## HfZr3SeTe7 in Pm, neutral Te vacancy (site 2 of 7), 24-atom cell
r2SCAN+SOC results
average DOS within approximately ±0.4 eV of the Fermi level: 0.402 states/eV per atom

## NbMoN$_{2}$ in P6$_{3}$/mmc, fluorine incorporated on the nitrogen sublattice (F$_{\mathrm{N}}$), F doping level: 25%
DFT-LDA results
average DOS within approximately ±0.4 eV of the Fermi level: 0.401 states/eV per atom

## Ag$_{3}$Al in Pmmn
r2SCAN meta-GGA results
average DOS within approximately ±0.4 eV of the Fermi level: 0.294 states/eV per atom

## Al$_{4}$SbN$_{3}$ in Cm
r2SCAN+D3(BJ)+SOC results
remark: doubtful
average DOS within approximately ±0.4 eV of the Fermi level: 0.214 states/eV per atom

## In7Al in Fm-3m, neutral In vacancy (next to 2 Al and 10 In), 32-atom cell
DFT (PBEsol) results
remark: doubtful
average DOS within approximately ±0.4 eV of the Fermi level: 0.553 states/eV per atom

## YGaAl$_{2}$ in P4/mmm
HISS+SOC results
average DOS within approximately ±0.4 eV of the Fermi level: 0.282 states/eV per atom

## IrO2 in Pa-3
DFT (PBEsol) results
average DOS within approximately ±0.4 eV of the Fermi level: 0.615 states/eV per atom
modulus of rigidity (Hill average): 152.0 GPa
E$_{VRH}$: 395.1 GPa
C$_{11}$: 497.4 GPa
C$_{12}$: 244.5 GPa
C$_{44}$: 171.8 GPa

## Zr8CoNi3 in P422
LAK results
average DOS within approximately ±0.4 eV of the Fermi level: 1.056 states/eV per atom

## AuSnSb in P213
DFT (PBEsol) results
average DOS within approximately ±0.4 eV of the Fermi level: 0.413 states/eV per atom

## CsCl-type MgY
DFT (PBEsol) results
average DOS within approximately ±0.4 eV of the Fermi level: 1.061 states/eV per atom

## Mo$_{3}$NbSe$_{8}$ in P-6m2
M06-SX results
average DOS within approximately ±0.4 eV of the Fermi level: 0.141 states/eV per atom

## In7As5Sb2 in C2/m, Sn substituting for Sb, 1 in 4
r2SCAN-L results
average DOS within approximately ±0.4 eV of the Fermi level: 0.493 states/eV per atom

## Ag$_{4}$Zn$_{8}$Ga in Pmm2, cadmium incorporated on the silver sublattice (Cd$_{\mathrm{Ag}}$) (site 3 of 4), Cd doping level: 25%
r2SCAN+SOC results
average DOS within approximately ±0.4 eV of the Fermi level: 0.256 states/eV per atom

## Zr3SiO in Cmcm, Pb substituting for Zr (site 2 of 2), 5.56% Pb
DFT (PBEsol) results
average DOS within approximately ±0.4 eV of the Fermi level: 0.475 states/eV per atom

## Ta$_{2}$Ru$_{5}$As in Pbam, niobium incorporated on the tantalum sublattice (Nb$_{\mathrm{Ta}}$), 1 out of 8
HSE06 hybrid DFT results
average DOS within approximately ±0.4 eV of the Fermi level: 0.284 states/eV per atom

## Sn$_{4}$S$_{2}$Se$_{5}$Te in P3m1
HISS+SOC results
average DOS within approximately ±0.4 eV of the Fermi level: 0.112 states/eV per atom

## SrZn$_{3}$Ga$_{9}$ in P-1, neutral gallium vacancy defect (Vac$_{\mathrm{Ga}}$) (6-fold site), 26-atom simulation cell
r2SCAN meta-GGA results
average DOS within approximately ±0.4 eV of the Fermi level: 0.341 states/eV per atom

## TaW3S2Se6 in P-6m2
rev-vdW-DF2 results
average DOS within approximately ±0.4 eV of the Fermi level: 0.183 states/eV per atom

## Nb$_{4}$GaC$_{3}$ in P6$_{3}$/mmc
WC results
average DOS within approximately ±0.4 eV of the Fermi level: 0.310 states/eV per atom

## Co5NiSi6 in C2/m
r2SCAN meta-GGA results
average DOS within approximately ±0.4 eV of the Fermi level: 0.397 states/eV per atom
spin polarization P close to the Fermi level: -36.76 %
largest on-site spin moment: 0.960 μB

## CsCl-type RhIn in Pm-3m, zirconium incorporated on the indium sublattice (Zr$_{\mathrm{In}}$), Zr doping level: 3.7%
MS1 results
average DOS within approximately ±0.4 eV of the Fermi level: 0.505 states/eV per atom

## Y5Si3 in P63/mcm, Na substituting for Y (15-fold site), 1 in 20
HSE06 hybrid DFT results
average DOS within approximately ±0.4 eV of the Fermi level: 0.422 states/eV per atom

## Y$_{5}$Rh$_{2}$Au in Fmmm
DFT (PBEsol) results
average DOS within approximately ±0.4 eV of the Fermi level: 0.884 states/eV per atom

## L12 TaCo$_{3}$ in Pm-3m, manganese incorporated on the tantalum sublattice (Mn$_{\mathrm{Ta}}$), 1 out of 8
DFT (PBEsol) results
average DOS within approximately ±0.4 eV of the Fermi level: 1.123 states/eV per atom
spin polarization P close to the Fermi level: -10.33 %
net spin magnetic moment per cell: 0.285 μB
largest on-site spin moment: 1.162 μB

## Si$_{7}$C$_{3}$ in I-4m2, neutral carbon vacancy defect (Vac$_{\mathrm{C}}$) (site 2 of 2), 50-atom simulation cell
DFT (PBEsol) results
average DOS within approximately ±0.4 eV of the Fermi level: 0.255 states/eV per atom

## vanadium aluminium carbide MAX phase in P6$_{3}$/mmc, chromium incorporated on the aluminum sublattice (Cr$_{\mathrm{Al}}$), Cr doping level: 25%
r2SCAN-L results
average DOS within approximately ±0.4 eV of the Fermi level: 0.582 states/eV per atom

## Ti$_{3}$C$_{2}$As in P6$_{3}$/mmc
DFT (PBEsol) results
average DOS within approximately ±0.4 eV of the Fermi level: 0.436 states/eV per atom

## Sc6PtSn2 in P31m, Sb substituting for Sn, 1 in 12
r2SCAN+SOC results
average DOS within approximately ±0.4 eV of the Fermi level: 1.127 states/eV per atom

## MnCo$_{2}$Al$_{2}$Ga$_{2}$ in P4mm, periodic 1/1 multilayer
DFT-LDA results
average DOS within approximately ±0.4 eV of the Fermi level: 0.658 states/eV per atom
spin polarization P close to the Fermi level: -32.02 %
largest on-site spin moment: 1.323 μB
magnetocrystalline anisotropy energy E$_{MCA}$ (positive favors an easy axis): 0.009 meV atom⁻¹
magnetocrystalline anisotropy energy density (positive for an easy axis): 0.116 MJ/m³
orbital moment m$_{orb}$ of the most strongly magnetic element: 0.038 μB

## Sr2CuO3 in Immm, Sc substituting for Cu, 1 in 5
SOGGA results
remark: doubtful: the average over energy may be far from the value at the Fermi level itself, and can even change the other way
average DOS within approximately ±0.4 eV of the Fermi level: 0.207 states/eV per atom

## W$_{2}$TiMoS$_{8}$ in P3m1, neutral hydrogen interstitial (H$_{\mathrm{i}}$), 48-atom simulation cell
r2SCAN+D3(BJ)+SOC results
average DOS within approximately ±0.4 eV of the Fermi level: 0.141 states/eV per atom

## Sc$_{6}$As$_{4}$TeS in C2/m, uniaxially strained by +1% along [001]
r2SCAN meta-GGA results
average DOS within approximately ±0.4 eV of the Fermi level: 0.350 states/eV per atom
strain-induced change in total energy: 0.894 meV atom⁻¹
longitudinal stress in uniaxial tension (+) or compression (−): 1.375 GPa